Q: What does r²SCAN give for Mg6InGa5 [Immm]?
A: The plasma energy ħω_p is 8.82 eV, the Fermi-surface rms average of v_F is 13.3 ×10⁵ m/s, the bulk resistivity × electron mean free path is 8.84 ×10⁻¹⁶ Ω m², the plasma frequency along the direction where it is lowest is 8.18 eV, the largest principal value of ω_p is 9.18 eV and the ρλ along the most favorable axis is 8.35 ×10⁻¹⁶ Ω m².

Task: estimate the r2SCAN+rVV10 result for C4H18N2O9P2Zn [P-1].
Answer: zinc electric field gradient (V_zz) -2.12 ×10²¹ V/m², zinc electric field gradient (EFG) asymmetry parameter 0.36, absolute value of eQV_zz/h at the zinc nucleus 6.26 MHz and highest pure quadrupole resonance frequency of zinc 1.83 MHz

Q: What does r²SCAN give for CaCu2AlS4 [I-42m]?
A: The enthalpy of formation is -1.1 eV/atom.

Task: estimate the r²SCAN result for KTlI2 [R-3m] (P = 8 GPa).
Answer: hole effective mass (harmonic mean over directions) 0.532 m₀

Task: estimate the r2SCAN+rVV10 result for SbAsTe2Se [C2/m].
Answer: enthalpy of formation -0.1 eV/atom

Task: estimate the r²SCAN result for SmCuPb [P6_3mc].
Answer: Sm 5d orbital occupancy per atom 2.2, Sm 5d-band center vs. E_F (occupied states) -2.42 eV, Cu 3d orbital occupancy per atom 9.7, Cu 3d-band center vs. E_F (occupied states) -3.28 eV, Pb 6s orbital occupancy per atom 1.5 and Pb 6s-band center vs. E_F (occupied states) -9.34 eV

Q: What does rSCAN give for BaSr2MgTe4 [P2/m]?
A: The calculated band gap is 1.9 eV.

Task: estimate the r2SCAN+rVV10 with HSE06 band edges result for Ca2PI(10-14) covered by rhombohedral GeTe(11-20).
Answer: valence band offset ΔE_v (positive if lower in the substrate) 0.680 eV and conduction band offset ΔE_c (positive if lower in the substrate) -0.940 eV